DFT results

crystal  space group  functional  result
zirconium orthosilicate (ZrSiO4)  P21/c  r2SCAN meta-GGA  cell volume (Z = 2) 120.7 Å³
SrCaInN  Cmcm  PET-MAD-S 1.6 (machine-learned potential)  cell volume (16 atoms) 389.7 Å³
germanium monoselenide (GeSe)  P213  r2SCAN+rVV10  cell volume 188.5 Å³; number of formula units Z 4
Fe5Ni  R-3m  MEAM (force field)  cell volume (hexagonal axes) 244.4 Å³; number of formula units Z 3
antifluorite Ag2Te  Fm-3m  r2SCAN meta-GGA  cell volume (Z = 4) 300.2 Å³
SrPdSnGe2  I4mm  r2SCAN meta-GGA  cell volume (Z = 2) 226.5 Å³; volume per atom 22.65 Å³
PrMgPt  P-62m  r2SCAN meta-GGA  cell volume (9 atoms) 206.5 Å³
Ba3In8Al6Si6O35F2  C2  r2SCAN meta-GGA  cell volume (Z = 2) 1662 Å³; volume per atom 13.85 Å³